First-principles data

We ran r2SCAN on PrRh2Si2 (I4/mmm) and found that its shear modulus is 88.9 GPa, its Young's modulus is 221 GPa, its Poisson ratio is 0.24, its density is 7.79 g/cm³, its hydrostatic bulk modulus is 142 GPa and its universal anisotropy index is 0.48. We ran r2SCAN on Hf3Ni2CuAl3 (P-62m) and found that its shear modulus is 49.7 GPa, its Young's modulus is 134 GPa, its Poisson ratio is 0.35, its density is 9.39 g/cm³, its hydrostatic bulk modulus is 151 GPa and its universal anisotropy index is 24.